{"compound": "BiCuO2", "space_group": "P21/m", "system": "substitutional Pr on the Bi site, under the most favorable growth conditions for the defect", "method": "r²SCAN+rVV10 with HSE06 band edges", "formation energy with Fermi level in mid gap [eV]": 0.44}
{"compound": "CdRhPuO6", "space_group": "P-31c", "method": "r2SCAN", "formation energy [eV/atom]": -1.74}
{"compound": "C7H20ClO2PSi2", "space_group": "P-1", "method": "r²SCAN+rVV10", "elastic constant (C45) [GPa]": 0.1, "elastic constant (C46) [GPa]": -0.3, "elastic constant (C56) [GPa]": -1.3}
{"compound": "CaO2", "space_group": "C2/c", "system": "electrons", "method": "HSE06 with spin–orbit coupling", "highest power factor over relaxation time (300 K) [×10¹⁰ W/(m K² s)]": 91, "highest power factor over relaxation time (600 K) [×10¹⁰ W/(m K² s)]": 150, "highest power factor over relaxation time (900 K) [×10¹⁰ W/(m K² s)]": 180}
{"compound": "LaPt3Sb", "space_group": "I4mm", "method": "r2SCAN", "electrons per atom (filled shells, Sb 5s)": 1.5, "band centre from the Fermi level (filled shells, Sb 5s) [eV]": -10.66, "electrons per atom (filled shells, Sb 5p)": 3.3, "band centre from the Fermi level (filled shells, Sb 5p) [eV]": -4.54}
{"compound": "hcp Fe", "space_group": "P63/mmc", "system": "-0.75% biaxial strain in the (11-20) plane", "method": "HSE06", "lowest optical phonon at the zone centre (negative if imaginary) [cm⁻¹]": 258.2}
{"compound": "AgAlSiSe4", "space_group": "I-4", "method": "PBEsol", "hole mass (harmonic mean over directions) [m_e]": 1.104, "shear modulus (Hill average) [GPa]": 17.14, "Young's modulus (Hill average) [GPa]": 44.42, "elastic constant C11 [GPa]": 54.34, "elastic constant C12 [GPa]": 18.56}
{"compound": "Mg3Ga8Al3", "space_group": "Immm", "method": "r2SCAN", "plasma frequency [eV]": 6.68, "rms Fermi velocity [×10⁵ m/s]": 9.44, "resistivity times mean free path [×10⁻¹⁶ Ω m²]": 11.2, "lowest plasma frequency [eV]": 6.31, "highest plasma frequency [eV]": 7.06, "resistivity times mean free path along best axis [×10⁻¹⁶ Ω m²]": 10.2}
{"compound": "MgCd2SSe2", "space_group": "Imm2", "system": "substitutional Bi on the Se site, 1 of 10 replaced", "method": "AM05", "net spin moment of the cell [μB]": 0.997, "largest spin moment on one atom [μB]": 0.269}
{"compound": "Co4CdInGe4", "space_group": "C2/m", "method": "r2SCAN", "formation energy [eV/atom]": 0.11}
{"compound": "BN", "space_group": "F-43m", "system": "S on N's site next to a vacancy of N", "method": "HSE06", "remark": "S_N–v_N(-2) can rearrange into a lower defect; S_N–v_N(-2) has rearranged away from the named sites; S_N–v_N can rearrange into a lower defect", "net spin moment (charge -2) [μB]": 0}
{"compound": "ordered CdSn0.5Ge0.5N2", "space_group": "I-42m", "method": "r2SCAN", "bulk modulus [GPa]": 148}
{"compound": "BaZnTe2O7", "space_group": "Ama2", "system": "electrons", "method": "r²SCAN with spin–orbit coupling", "Seebeck coefficient at 600 K (doping 1e+18 per cm³) [μV/K]": -664, "Seebeck coefficient at 600 K (doping 1e+19 per cm³) [μV/K]": -465, "Seebeck coefficient at 600 K (doping 1e+20 per cm³) [μV/K]": -266, "Seebeck coefficient at 600 K (doping 1e+21 per cm³) [μV/K]": -69}
{"compound": "C14H14CoN2O8(001) surface", "space_group": "P-1", "system": "top layer a half-occupied layer of O, then H, from the bulk band edges", "method": "r²SCAN+rVV10", "surface electron affinity [eV]": 5.29}
{"compound": "Na2In2GeS6", "space_group": "Cc", "method": "r²SCAN+rVV10", "shear modulus [GPa]": 10.5, "Young's modulus [GPa]": 27.7, "Poisson ratio": 0.32, "density [g/cm³]": 3.27, "hydrostatic bulk modulus [GPa]": 23.5, "universal anisotropy index": 1.3, "experiment": "density 3.256 g/cm³ (monoclinic, from X-ray cell)"}
{"compound": "MgTaCo4", "space_group": "F-43m", "method": "r2SCAN", "absorption of a small sphere in water (400 to 700 nm) [μm²/μm³]": 12, "absorption of a small sphere in water (700 to 1350 nm) [μm²/μm³]": 4.0}
{"compound": "MnInO3", "space_group": "P63/mmc", "method": "r²SCAN+U", "hole mass (in the ab plane) [m_e]": 0.69}
{"compound": "Li2NpMoO6", "space_group": "R3", "method": "r2SCAN", "electron density of states mass [m_e]": 6.2, "effective density of conduction states at 300 K [per cm³]": 3.8e+20, "distance to the next conduction band of its spin [eV]": 0.02, "hole mass [m_e]": 45, "hole density of states mass [m_e]": 28, "effective density of valence states at 300 K [per cm³]": 3.8e+21}
{"compound": "CrFe5", "space_group": "Cmmm", "method": "r2SCAN", "field gradient Vzz (Cr) [×10²¹ V/m²]": 1.28, "field gradient's asymmetry (Cr)": 0.61, "quadrupole coupling size (Cr) [MHz]": 4.63, "highest NQR line (Cr) [MHz]": 2.45}
{"compound": "Sc8OsAg2", "space_group": "C2/m", "method": "r2SCAN", "interband ε2 (0.5 eV)": 47, "interband ε2 (0.75 eV)": 45, "interband ε2 (1 eV)": 33, "interband ε2 (1.25 eV)": 25, "interband ε2 (1.5 eV)": 21, "interband ε2 (2 eV)": 16}
{"compound": "Nb5Pb2Te2", "space_group": "I4/mmm", "method": "r²SCAN+rVV10", "volume [Å³/atom]": 22.9}
{"compound": "Mg2IrO4", "space_group": "I4/mmm", "method": "r2SCAN", "remark": "the magnetic order is undecided", "net magnetic moment [μB/atom]": 0.14}
{"compound": "Fe2ZrAl", "space_group": "Pmma", "method": "r2SCAN", "plasma frequency [eV]": 2.54, "rms Fermi velocity [×10⁵ m/s]": 2.57, "resistivity times mean free path [×10⁻¹⁶ Ω m²]": 21.9, "lowest plasma frequency [eV]": 1.34, "highest plasma frequency [eV]": 3.35, "resistivity times mean free path along best axis [×10⁻¹⁶ Ω m²]": 12.9}
{"compound": "BeSnSb2", "space_group": "I-42d", "method": "r²SCAN+rVV10", "remark": "without LO-TO splitting", "highest zone-center phonon frequency [cm-1]": 491}
{"compound": "Ba2ThTiS6", "space_group": "C2/m", "method": "r²SCAN+rVV10 shifted to the HSE06 gap", "refractive index at long wavelengths": 2.72, "electronic permittivity": 7.40, "refractive index at 589 nm": 3.44, "birefringence at long wavelengths": 0.006, "birefringence at 589 nm": 0.198, "onset of direct absorption at 1 per μm [eV]": 1.99}
{"compound": "Y3IrSi2", "space_group": "Pnma", "method": "r2SCAN", "net magnetic moment [μB/atom]": 0.09}
{"compound": "In2SeS", "space_group": "P2/m", "system": "1 + 1 superlattice", "method": "r2SCAN", "hole mass (harmonic mean over directions) [m_e]": 0.533, "median energy of the optical transitions [eV]": 4.172}
{"compound": "BaBe2(BO3)2", "space_group": "Fddd", "system": "electrons", "method": "HSE06 with spin–orbit coupling", "Seebeck coefficient at 600 K (doping 1e+18 per cm³) [μV/K]": -519, "Seebeck coefficient at 600 K (doping 1e+19 per cm³) [μV/K]": -324, "Seebeck coefficient at 600 K (doping 1e+20 per cm³) [μV/K]": -165, "Seebeck coefficient at 600 K (doping 1e+21 per cm³) [μV/K]": -81}
{"compound": "Ca4Si2O7F2", "space_group": "P21/c", "system": "Al on Si's site, site 4e at 0.23 0.19 0.63", "method": "DD-RSH-CAM", "transition level above valence band (0/-1) [eV]": 2.98, "transition level below conduction band (0/-1) [eV]": 5.94}
{"compound": "Hf6InBi", "space_group": "Pm-3", "system": "on the lattice of Ti6InBi", "method": "HSE06", "calculated band gap [eV]": 0.00}
{"compound": "C15H5NO9Ru3S", "space_group": "P-1", "method": "r²SCAN+rVV10", "electrons per atom (filled shells, C 2p)": 2.4, "band centre from the valence band top (filled shells, C 2p) [eV]": -5.45, "electrons per atom (filled shells, O 2p)": 4.4, "band centre from the valence band top (filled shells, O 2p) [eV]": -6.57, "electrons per atom (filled shells, S 3p)": 4.5, "band centre from the valence band top (filled shells, S 3p) [eV]": -2.33}
{"compound": "CuMg14ZnO16", "space_group": "Pmmm", "method": "r²SCAN+U", "nearest neighbours (Cu–O) [Å]": 2.02, "nearest neighbours (Mg–O) [Å]": 2.03, "nearest neighbours (Zn–O) [Å]": 2.10}